Simulation summary

crystal & space group & case & functional & remark & result & experimental value \\
\hline
Y4RuIr & P21/c & - & r²SCAN & - & interband imaginary permittivity ε″ at 3 eV 13; interband imaginary permittivity ε″ at 5 eV 8.1 & - \\
scandium monosulfide & P6$_{3}$/mmc & spin-orbit: if heavy & anisotropic Eliashberg theory in r²SCAN & - & anisotropic Eliashberg Tc with the r2SCAN functional (incl. SOC correction, if any) 2.7 K & - \\
Zn3Se2S & Cc & S on Zn's site, site 4a at 0.02 0.42 0.01, in the growth that favours it most & r²SCAN with HSE06 band edges & - & E$_{form}$ (E$_{F}$ at midgap) 2.61 eV & - \\
NiHf$_{2}$S$_{4}$ (nickel hafnium sulfide) & Cm & - & r²SCAN with spin–orbit coupling & The undoped crystal's own electrons and holes change the coefficient by 10 μV/K or more up to 10¹⁸ per cm³ at 300 K, up to 10¹⁹ at 600 K and up to 10²⁰ at 900 K, and the second set's often at heavier doping and lower temperature too. Those values, of which some even have their sign reversed, hang on the gap, and on giving electrons and holes the same relaxation time. r2SCAN usually makes a gap too narrow. HSE06 gives these bands a gap of 0.88 eV & intrinsic thermopower at room temperature 18 μV K⁻¹; intrinsic thermopower at 600 K -36 μV K⁻¹; intrinsic thermopower at 900 K -54 μV K⁻¹ & - \\
Ca4GeI4 & C2/m & (001) surface, slab: large & the study of adsorption in HSE06 (starting from r²SCAN+rVV10's structures) & - & ΔE$_{ads}$(CO) at the HSE06 level -0.27 eV & - \\
hexagonal palladium silicide & - & -3% (11-20) biaxial strain, out-of-plane dimension fixed & HSE06 & - & calculated bandgap energy 0.00 eV & unstrained Pd2Si (P-62m): band gap 0 eV (a metal, no gap) \\
W$_{3}$N$_{2}$ (tungsten nitride) & R-3m & - & r²SCAN & - & density 17.06 g cm⁻³; ΔE vs. competing phases 125 meV atom⁻¹; E$_{coh}$ 6.96 eV per atom; density of states at the Fermi level 0.47 per eV per atom & - \\
Sr2ScRuO6 & C2/m & neutral O interstitial, 30-atom cell & r²SCAN+D3(BJ) & not the ground state & total magnetic moment per cell 9 Bohr magnetons; max. atomic spin moment m$_{s}$ 1.724 Bohr magnetons & - \\
Ca$_{2}$Cu$_{7}$Al$_{3}$ intermetallic & P2/m & (001) surface & r²SCAN & - & specific surface energy 1.23 J/m^2 & - \\
GdBiO4 & P21/c & (10-1) surface, ending in half a plane of O over 2 O, half a plane of O and Bi, from the bulk band edges & HSE06 & - & VBM depth below vacuum 7.87 eV & - \\
Br4 Rb2 Te1 & I4/mmm & - & HSE06 & without LO-TO splitting & top zone-centre optical mode 160 cm^-1 & - \\
glassy (ZrO$_{2}$)$_{0.556}$(TiO$_{2}$)$_{0.333}$(La$_{2}$O$_{3}$)$_{0.111}$ & - & - & r²SCAN+rVV10 & a learned potential made the glass & amorphous limit of thermal conductivity (Cahill–Pohl) at room temperature 1.0 W m-1 K-1; high-T Cahill-Watson-Pohl minimum thermal conductivity 1.2 W m-1 K-1; longitudinal sound velocity 5.67 km/s; S-wave velocity 2.82 km/s & - \\
NbFeSn intermetallic & F-43m & - & r²SCAN & - & interband imaginary permittivity ε″ at 0.5 eV 19; interband imaginary permittivity ε″ at 0.75 eV 9.7; interband imaginary permittivity ε″ at 1 eV 4.3; interband imaginary permittivity ε″ at 1.25 eV 8.1; interband imaginary permittivity ε″ at 1.5 eV 12; interband imaginary permittivity ε″ at 2 eV 21 & - \\
B20 NiSi & P213 & - & r²SCAN & - & Ni RMS displacement per axis at 0 K 0.043 Å; Si RMS displacement per axis at 0 K 0.048 Å & - \\
glassy (Y$_{2}$O$_{3}$)$_{0.384}$(Al$_{2}$O$_{3}$)$_{0.312}$(SiO$_{2}$)$_{0.214}$(La$_{2}$O$_{3}$)$_{0.089}$ & - & - & r²SCAN & a learned potential made the glass & formation energy per atom -3.454 eV per atom & - \\
Na10EuSn12 & I-43m & - & r²SCAN & - & shear modulus 12.4 GPa; elastic modulus (E) 31.7 GPa; Poisson's ratio ν 0.27; density 4.23 g cm⁻³; K 23.5 GPa; universal anisotropy 0.54 & - \\